Sr3Al2P4 in Pnnm, at 600 K by r²SCAN+rVV10 => v$_{median}$ of heat carriers along the axis of largest κ 2.2 km/s, median heat-carrier lifetime in the most thermally conductive direction 5.4 ps
rucklidgeite (PbBi2Te4) in R-3m, at 300 K by r²SCAN+rVV10 => median v$_g$ (heat carriers, lowest-κ direction) 0.78 km/s, median heat-carrier lifetime in the least thermally conductive direction 32 ps
TbKGeS$_4$ in P2$_1$, temp. 300 K by r²SCAN+rVV10 => v$_{median}$ of heat carriers along the axis of largest κ 1.8 km/s, median heat-carrier lifetime in the most thermally conductive direction 8.2 ps
Sr5Sn2As6 in Pbam, at 300 K by r²SCAN+rVV10 => v$_{median}$ of heat carriers along the axis of largest κ 1.4 km/s, median heat-carrier lifetime in the most thermally conductive direction 7.4 ps
MnSrO$_2$I in Cmcm, temp. 600 K by r²SCAN+U => v$_{median}$ of heat carriers along the axis of largest κ 3.4 km/s, median heat-carrier lifetime in the most thermally conductive direction 0.97 ps
AuAsS in Pca2$_1$, temp. 600 K by r²SCAN+rVV10 => median v$_g$ (heat carriers, lowest-κ direction) 1.0 km/s, median heat-carrier lifetime in the least thermally conductive direction 40 ps
Ta$_2$Nd$_2$O$_7$Cl$_2$ in C2/m, temp. 600 K by r²SCAN => median v$_g$ (heat carriers, lowest-κ direction) 1.9 km/s, median heat-carrier lifetime in the least thermally conductive direction 7.4 ps
CsDyZnSe3 in Cmcm, at 300 K by r²SCAN+rVV10 => median v$_g$ (heat carriers, lowest-κ direction) 1.1 km/s, median heat-carrier lifetime in the least thermally conductive direction 16 ps